Calculated properties

orthorhombic Zn₃Y₇ in Amm2, No. 38 / r2SCAN meta-GGA / nearest neighbours (Y–Zn) 2.98 Å / nearest neighbours (Y–Y) 3.27 Å